chromium antimonate (I4<sub>1</sub>md, tetragonal) | r2SCAN | cell volume V (Z = 4) 259.2 Å³ | volume per atom 10.80 Å³